## rhombohedral NbSeI (R3m)
HSE06 results
max abs(m) in Nb atomic spheres: 0.47 μB

## tetragonal BaPd2SbP (I4/mmm)
r²SCAN results
interband contribution to ε_2 at 0.5 eV: 39
interband contribution to ε_2 at 0.75 eV: 26
interband contribution to ε_2 at 1 eV: 18
interband contribution to ε_2 at 1.25 eV: 15
interband contribution to ε_2 at 1.5 eV: 11
interband contribution to ε_2 at 2 eV: 9.8

## rhombohedral Mg3InGaO6 (R3m)
SOGGA results
remark: doubtful
directionally averaged hole effective mass (harmonic mean): 2.158 m_e

## rhombohedral TiNiSi4 (R-3m), [11-20] axis strained uniaxially by -1.5%
PBEsol results
lowest zone-centre optic mode frequency (negative when imaginary): 156.7 1/cm

## tetragonal Y2CoPt4Ga3 (P-4m2)
r²SCAN results
EFG tensor eigenvalue V_zz for Y: 3.52 ×10²¹ V/m²
EFG asymmetry parameter η at the Y site: 0.10
EFG asymmetry parameter η at the Co site: 0.00

## HfZrON2 (I4mm), holes
HSE06 + SOC results
thermoelectric power at 600 K and a carrier density of 1e+18 cm⁻³: 740 μV K⁻¹
thermoelectric power at 600 K and a carrier density of 1e+19 cm⁻³: 541 μV K⁻¹
thermoelectric power at 600 K and a carrier density of 1e+20 cm⁻³: 343 μV K⁻¹
thermoelectric power at 600 K and a carrier density of 1e+21 cm⁻³: 148 μV K⁻¹

## triclinic Ag3Cu3P2S8 (P1), Cl(S), on the 1a site, fractional coordinates 0.4, 0.5, 0.78
r²SCAN with HSE06 band edges results
(0/+) thermodynamic transition level above the valence band edge: 1.02 eV
donor ionization energy (0/+): 1.31 eV
acceptor ionization energy (−/0): 1.17 eV
(−/0) thermodynamic transition level below the conduction band edge: 1.17 eV

## monoclinic Y4CuAt5 (C2/m)
r²SCAN+rVV10 results
Y–Cu nearest-neighbor distance: 2.66 Å
Y–At nearest-neighbor distance: 3.20 Å

## trigonal AlGeTe3 (P-31m)
r²SCAN+rVV10 results
r2SCAN phonon thermal conductivity in the a direction at 300 K from Boltzmann transport theory: 5.10 W m-1 K-1
r2SCAN lattice thermal conductivity κ_L in the b direction at 300 K from the phonon Boltzmann equation: 5.10 W m-1 K-1
mean free path above which phonons carry half of the heat at 300 K (Boltzmann transport, r²SCAN): 44.4 nm
average LTC at 300 K excluding isotope scattering, from r2SCAN Boltzmann transport calculations: 3.82 W m-1 K-1
Γ_4ph/Γ_total of heat-carrying phonons at 300 K (r2SCAN, BTE): 5.2 %
largest principal value of the r2SCAN BTE lattice thermal conductivity tensor at 300 K: 5.10 W m-1 K-1

## MgNiZrO4 (P2/c)
r²SCAN+U results
density: 5.24 g/cm³
signed distance to the hull of all other phases (positive above): 44 meV atom⁻¹

## tetragonal Ba3Zn3N4 (P4/mmm)
r²SCAN results
net magnetic moment μ: 0.0 μ_B/atom

## P6_3/mcm Ta5N6(0001) grown on P-3m1 La2O3(0001)
r²SCAN+rVV10 results
remark: this method failed a lab check: work of separation
work of separation per unit area: 1.54 J m⁻²

## tetragonal SrYbCd2Bi4 (I4mm)
r²SCAN+rVV10 results
lightness in the CIE L*a*b* color space: 75
CIE 1976 a* coordinate: 0.00
b* coordinate in CIELAB colour space: -7
chroma in the CIE L*a*b* colour space: 7

## monoclinic CsK2InO3 (C2/m)
r²SCAN + SOC results
spin-splitting energy ΔE (VB): 0.00 meV
spin-splitting coefficient α_VB: 0.00 eV Å
conduction-band spin splitting: 0.00 meV
conduction-band spin-splitting coefficient α: 0.00 eV Å

## FeNi9Sb2 (P4/mmm)
r²SCAN results
Fe spin moment magnitude (with SOC): 3.24 μB

## B2 MnNi (Pm-3m)
r²SCAN results
450 nm reflectance: 36 %
550 nm reflectance: 48 %
633 nm reflectance: 52 %
650 nm reflectance: 53 %

## tetragonal BaNiSi (P4/nmm)
r²SCAN+rVV10 results
mean atoms-in-molecules (AIM) charge on Ba: 0.93 e
mean atoms-in-molecules (AIM) charge on Ni: -0.58 e
mean atoms-in-molecules (AIM) charge on Si: -0.35 e

## monoclinic Zr2Cu7 (C2/m)
r²SCAN results
interband contribution to ε_2 at 3 eV: 13
interband contribution to ε_2 at 5 eV: 8.0

## orthorhombic InGaS3 (Cmc2_1)
r²SCAN+rVV10 results
shear elastic modulus: 18.3 GPa
elastic modulus: 47.6 GPa
Poisson coefficient: 0.30
density: 4.18 g/cm³
modulus of hydrostatic compression: 33.7 GPa
universal elastic anisotropy index: 6.4

## La2PdCu3Ge4 (P-4m2)
r²SCAN results
maximum ρλ over the transport axes: 24.5 ×10⁻¹⁶ Ω m²

## trigonal Tl3Mn2VF9 (P-3m1)
r²SCAN+U results
theoretical smallest valence-to-conduction band separation at the same k-point: 1.35 eV
theoretical band gap including spin-orbit coupling: 1.15 eV

## (010)-oriented monoclinic Hg2ZnSeTe2 surface (Cm), 4.4 Å thin film
HSE03 results
theoretical minimum direct energy gap: 2.104 eV

## Ti2Te3Se (P-3m1)
r²SCAN+rVV10 results
shear elastic modulus: 19.7 GPa
elastic modulus: 48.4 GPa
Poisson coefficient: 0.23
density: 5.89 g/cm³
modulus of hydrostatic compression: 25.6 GPa
universal elastic anisotropy index: 1.8

## orthorhombic Ba2Sr2Y2Cu6O13 (Fmm2), at T = 300 K
r²SCAN results
median v_g of heat-carrying phonons along the direction of lowest κ: 2.1 km/s
median phonon lifetime (heat-carrying modes, minimum-κ direction): 11 ps

## rhombohedral Tm6ReO12 (R-3)
r²SCAN results
m*_DOS (electrons): 4.8 m_e
effective density of states in the conduction band at 300 K: 2.6e+20 cm⁻³
E(next same-spin CB) − E(lowest CB): 0.00 eV
E_CBM(opposite spin) − E_CBM: 0.33 eV
hole mass: 9.5 m_e
hole density-of-states effective mass: 12 m_e

## Ba2OBr2 (Ibam)
r²SCAN+rVV10 results
vibrational contribution to the free energy at 50 K: 23 meV atom⁻¹
vibrational contribution to the free energy at 100 K: 16 meV atom⁻¹
vibrational contribution to the free energy at 200 K: -12 meV atom⁻¹
vibrational contribution to the free energy at 298 K: -51 meV atom⁻¹
vibrational contribution to the free energy at 600 K: -214 meV atom⁻¹
vibrational contribution to the free energy at 1000 K: -491 meV atom⁻¹

## orthorhombic BaNi2As4 (Immm)
r²SCAN results
electronic DOS at the Fermi energy: 0.27 per eV per atom

## VO2 (P1)
r²SCAN+U results
m*_DOS (electrons): 3.8 m_e
effective density of states in the conduction band at 300 K: 1.9e+20 cm⁻³
E(next same-spin CB) − E(lowest CB): 0.17 eV
E_CBM(opposite spin) − E_CBM: 0.93 eV
hole mass: 7.5 m_e
hole density-of-states effective mass: 5.8 m_e

## tetragonal Cu2BeGeTe4 (I-42m), temperature: 300
r²SCAN results
Γ_4ph/Γ_total of heat-carrying phonons at 300 K (r2SCAN, BTE): 13.6 %
mean free path above which phonons carry half of the heat at 300 K (Boltzmann transport, r²SCAN): 200.6 nm

## largely disordered Ba3Ru/amorphous Al2O3 gate stack, interfacial oxygen 4.5 nm⁻²
r²SCAN results
remark: a learned potential made the glass
work function of the separated electrode: 2.467 eV

## monoclinic KTeO2Br (P2_1/m)
r²SCAN results
theoretical E_g^dir (with SOC): 3.07 eV

## BaInGeF (P4/nmm)
r²SCAN+rVV10 results
shear elastic modulus: 24 GPa
elastic modulus: 62 GPa